## cubic dititanium carbide (Fd3̄m), yttrium atom occupying a titanium lattice site, 1/32 substitution
PBEsol+DMFT results
largest persistent d-electron local moment in the paramagnet: 0.076 Bohr magnetons
largest instantaneous d-shell magnetic moment: 1.570 Bohr magnetons

## Pu4S3OF4 (I-42m)
hybrid DFT (HSE06) results
remark: doubtful
computed VBM–CBM gap: 1.88 eV

## orthorhombic RbHfF₅ (Cmce), interstitial rubidium
r2SCAN with HSE06 band edges results
remark: further charges may be stable
number of unpaired electrons (q = +1): 0.00
number of unpaired electrons (q = 0): 1

## triclinic yttrium thiophosphate (P1̄)
hybrid DFT (HSE06) results
optical dielectric constant: 4.68
index of refraction (n): 2.16
birefringence: 0.290
below-gap reflectance: 0.135
electronic polarizability: 18.6 Å³ per formula unit